Computed values

With r2SCAN+rVV10 and r2SCAN, we obtain for BeHg3Te4 (P-43m) a ⟨ε∞⟩ of 11.56.